{"formula": "CuMn2InSe4", "sg": "P42/nmc", "xc": "DFT (PBE)", "largest atom-resolved magnetic moment [μB]": 3.67, "magnetization [T]": 0.00, "min(E_non-FM) − EFM [meV per magnetic atom]": -637}
{"formula": "CoNiLa2O6", "sg": "R-3, no. 148", "xc": "DFT (r2SCAN)", "largest atom-resolved magnetic moment [μB]": 1.44, "magnetization [T]": 0.31, "min(E_non-FM) − EFM [meV per magnetic atom]": 44}
{"formula": "Pt2EuSr", "sg": "Cmcm, no. 63", "xc": "DFT (r2SCAN)", "largest atom-resolved magnetic moment [μB]": 6.69, "magnetization [T]": 0.00, "absolute spin polarisation at the Fermi level [%]": 0.0, "min(E_non-FM) − EFM [meV per magnetic atom]": -2}
{"formula": "VTiCr2O8", "sg": "Imm2, no. 44", "xc": "r2SCAN+U", "largest atom-resolved magnetic moment [μB]": 2.22, "magnetization [T]": 0.49, "min(E_non-FM) − EFM [meV per magnetic atom]": 4.5}
{"formula": "Mn2NaCl6", "sg": "C2, no. 5", "xc": "DFT (r2SCAN)", "largest atom-resolved magnetic moment [μB]": 4.16, "magnetization [T]": 0.53, "absolute spin polarisation at the Fermi level [%]": 100, "min(E_non-FM) − EFM [meV per magnetic atom]": 19}
{"formula": "V3Fe2O8", "sg": "Cm, no. 8", "xc": "r2SCAN+U", "largest atom-resolved magnetic moment [μB]": 3.92, "magnetization [T]": 0.00, "min(E_non-FM) − EFM [meV per magnetic atom]": -92}
{"formula": "FeK2I4", "sg": "P21/m, no. 11", "xc": "r2SCAN+rVV10", "largest atom-resolved magnetic moment [μB]": 3.43, "magnetization [T]": 0.00, "min(E_non-FM) − EFM [meV per magnetic atom]": -3}
{"formula": "Cu6PbO8", "sg": "Fm-3m, no. 225", "xc": "DFT (r2SCAN)", "largest atom-resolved magnetic moment [μB]": 0.55, "magnetization [T]": 0.00, "min(E_non-FM) − EFM [meV per magnetic atom]": -79}
{"formula": "Mo2Cu3Cl9", "sg": "P1, no. 1", "xc": "r2SCAN+rVV10", "largest atom-resolved magnetic moment [μB]": 1.67, "magnetization [T]": 0.00}
{"formula": "MoMn4B5", "sg": "Cmcm", "xc": "DFT (r2SCAN)", "largest atom-resolved magnetic moment [μB]": 2.45, "magnetization [T]": 1.24, "absolute spin polarisation at the Fermi level [%]": 17, "min(E_non-FM) − EFM [meV per magnetic atom]": 30}
{"formula": "WMnI5", "sg": "C2221, no. 20", "xc": "r2SCAN+U+rVV10", "largest atom-resolved magnetic moment [μB]": 4.55, "magnetization [T]": 0.00, "min(E_non-FM) − EFM [meV per magnetic atom]": -205}
{"formula": "Au2LiF6", "sg": "C2/c, no. 15", "xc": "DFT (r2SCAN)", "largest atom-resolved magnetic moment [μB]": 0.47, "magnetization [T]": 0.00, "min(E_non-FM) − EFM [meV per magnetic atom]": -3}
{"formula": "TaFeMnCoO6", "sg": "P1, no. 1", "xc": "DFT (r2SCAN)", "largest atom-resolved magnetic moment [μB]": 4.03, "magnetization [T]": 0.21, "min(E_non-FM) − EFM [meV per magnetic atom]": -87.5}
{"formula": "Mn3Si4O12", "sg": "P4/nbm", "xc": "r2SCAN+U+rVV10", "largest atom-resolved magnetic moment [μB]": 4.38, "magnetization [T]": 0.00, "min(E_non-FM) − EFM [meV per magnetic atom]": -0.9}
{"formula": "Mn2NiSb", "sg": "P4/nmm", "xc": "r2SCAN+rVV10", "largest atom-resolved magnetic moment [μB]": 3.89, "magnetization [T]": 0.20, "absolute spin polarisation at the Fermi level [%]": 28, "min(E_non-FM) − EFM [meV per magnetic atom]": -42}
{"formula": "AlTc2Si2", "sg": "I4/mmm, no. 139", "xc": "DFT (r2SCAN)", "largest atom-resolved magnetic moment [μB]": 0.07, "magnetization [T]": 0.04, "absolute spin polarisation at the Fermi level [%]": 11}